HSE06 hybrid DFT gives NaHf2N3 in P-3m1 (-0.5% biaxial strain in the (0001) plane) a lowest optical-branch frequency at the BZ center (negative for an imaginary mode) of 71.36 cm^-1. r2SCAN meta-GGA predicts that BaCaO4Sr2 in Cmmm (under biaxial strain of -1.6% in the (001) plane) has a lowest optical-branch frequency at the BZ center (negative for an imaginary mode) of 85.65 cm^-1, an average ε_∞ of 3.685 and a static refractive index n(0) averaged over directions of 1.920.